Simulation summary

Al2IrPt [Pmmm, No. 47] | GGA-PBEsol | density of states within about 0.2 eV of the Fermi level: 0.255 states/eV per atom | mean Fermi velocity: 8.642 10⁵ m/s | shear modulus (Hill average): 88.93 GPa | Young's modulus (Hill average): 235.6 GPa | Drude plasma energy (mean over directions): 6.589 eV | resistivity times mean free path, ρλ (mean over directions): 11.40 10⁻¹⁶ Ω m²
CoNi3 [R-3m, No. 166], (0001)-plane biaxial strain: +2.4%, cell clamped out of plane | DFT-LDA | density of states within about 0.2 eV of the Fermi level: 1.403 states/eV per atom | mean Fermi velocity: 2.616 10⁵ m/s | spin polarisation near the Fermi level: -74.80 % | largest spin moment on one atom: 1.661 μB; vs experimental value: unstrained CoNi3 (Fm-3m): ordered moment = 1.9 μB (for Co, neutron diffraction)
ordered CuTe0.5S0.5 [Cmc21, No. 36] | r2SCAN meta-GGA | density of states within about 0.2 eV of the Fermi level: 0.207 states/eV per atom
Nb2PtPd3 [Pmm2], +1.5% biaxial strain in the (100) plane | r2SCAN meta-GGA | density of states within about 0.2 eV of the Fermi level: 0.593 states/eV per atom | energy relative to the unstrained cell: 8.156 meV/atom | mean in-plane stress, positive in tension: 5.614 GPa